When Cu migration by the interstitial mechanism in CaYCuTe2S (Cmcm) (charge: 1, path: the easiest) is calculated with r2SCAN on a learned potential's paths, the migration barrier is 0.18 eV. We ran a dielectric-dependent hybrid + SOC on the YₓBi₁₋ₓScO₃ (x = 0.5)/Sr₀.₅Ca₀.₅Zr₀.₅Ti₀.₅O₃ heterojunction on Sr₀.₅Ca₀.₅Zr₀.₅Ti₀.₅O₃(001) (remark: this method failed a lab check: barrier for electrons) and found that its electron barrier from the first layer into the second is -0.694 eV.